## NbRh2Pt6 in C2/m
r²SCAN results
E above hull: 62 meV/atom
cohesive energy (E_coh): 6.05 eV per atom
N(EF): 1.06 per eV per atom
band value of the electronic specific heat coefficient: 22.50 mJ/(mol K²)
density: 17.93 g cm⁻³
spin-orbit-corrected formation energy per atom: -0.335 eV per atom

## CuCN₂ in No. 166, uniaxial strain ∥ [0001]: -3%
PBEsol+DMFT results
Sommerfeld coefficient γ: 4.204 mJ/(mol K²)

## Fe₄LuGe₂ in No. 58
r²SCAN results
E above hull: 28 meV/atom
cohesive energy (E_coh): 4.67 eV per atom
N(EF): 0.45 per eV per atom
band value of the electronic specific heat coefficient: 7.35 mJ/(mol K²)
density: 8.82 g cm⁻³

## Ti₂ScN₂ in No. 71
r²SCAN results
vibrational entropy at 50 K: 1.5 J/(mol K)
vibrational entropy at 100 K: 12.5 J/(mol K)
vibrational entropy at 200 K: 47.5 J/(mol K)
vibrational entropy at 298 K: 81.0 J/(mol K)
vibrational entropy at 600 K: 156.0 J/(mol K)
vibrational entropy at 1000 K: 217.0 J/(mol K)